[r2SCAN, against HSE06's band edges] α-PbO2-type O2Sn (Pbcn, No. 60), Mo dopant on a Sn site (Mo_Sn): ionization energy of the deepest defect level, measured from the nearer band edge = 1.09 eV
[r2SCAN, against HSE06's band edges] wolframite-type MgMoO4 (P2/c, No. 13), interstitial C atom (C_i): ionization energy of the deepest defect level, measured from the nearer band edge = 1.87 eV